r²SCAN predicts that the 121Sb Mössbauer spectrum of Rh$_{2}$SbSi in #11 has a Sb isomer shift relative to InSb of 0.95 mm/s, a signed quadrupole coupling constant (QCC) of Sb of 5.65 mm/s, a principal component of the electric field gradient at the antimony site of 12.9 ×10²¹ V/m² and an EFG asymmetry parameter η at the Sb site of 0.99.

r²SCAN predicts that the 121Sb Mössbauer spectrum of Al$_{2}$BaO$_{7}$Sb$_{2}$ in #155 has a Sb isomer shift relative to InSb of -1.59 mm/s, a signed quadrupole coupling constant (QCC) of Sb of 15.14 mm/s, a principal component of the electric field gradient at the antimony site of -34.5 ×10²¹ V/m² and an EFG asymmetry parameter η at the Sb site of 0.00.

r2SCAN+rVV10 predicts that the 121Sb Mössbauer spectrum of Cl$_{12}$Rb$_{4}$SbTl in #123 has a Sb isomer shift relative to InSb of 4.53 mm/s, a signed quadrupole coupling constant (QCC) of Sb of 0.39 mm/s, a principal component of the electric field gradient at the antimony site of -0.89 ×10²¹ V/m² and an EFG asymmetry parameter η at the Sb site of 0.00.

r2SCAN+rVV10 gives the 121Sb Mössbauer spectrum of IRa$_{2}$Sb in #166 a Sb isomer shift relative to InSb of 1.13 mm/s, a signed quadrupole coupling constant (QCC) of Sb of -1.88 mm/s, a principal component of the electric field gradient at the antimony site of 4.28 ×10²¹ V/m² and an EFG asymmetry parameter η at the Sb site of 0.00.

r²SCAN predicts that the 121Sb Mössbauer spectrum of Cu$_{3}$SbSe$_{4}$ in #31 has a Sb isomer shift relative to InSb of -1.97 mm/s, a signed quadrupole coupling constant (QCC) of Sb of -0.44 mm/s, a principal component of the electric field gradient at the antimony site of 1.01 ×10²¹ V/m² and an EFG asymmetry parameter η at the Sb site of 0.81.

r²SCAN gives the 121Sb Mössbauer spectrum of Pd8CuSb2 in Immm a Sb isomer shift relative to InSb of 1.90 mm/s, a signed quadrupole coupling constant (QCC) of Sb of 1.19 mm/s, a principal component of the electric field gradient at the antimony site of -2.72 ×10²¹ V/m² and an EFG asymmetry parameter η at the Sb site of 0.52.

r2SCAN+rVV10 gives the 121Sb Mössbauer spectrum of CrSb$_{2}$Se$_{6}$Tl$_{3}$ in #12 a Sb isomer shift relative to InSb of -7.72 mm/s, a signed quadrupole coupling constant (QCC) of Sb of -0.58 mm/s, a principal component of the electric field gradient at the antimony site of 1.33 ×10²¹ V/m² and an EFG asymmetry parameter η at the Sb site of 0.23.